- CsRbAs₂S₄ (No. 5): r²SCAN+rVV10 closest As–S contact distance 2.24 Å, closest Cs–S contact distance 3.41 Å, closest Rb–S contact distance 3.42 Å
- Tl₃PbPu₂S₆ (No. 12): r²SCAN+rVV10 E above hull 0.0 meV per atom, atomisation energy per atom 4.21 eV per atom, D_calc 7.71 g/cm^3, ΔEf with SOC -1.155 eV per atom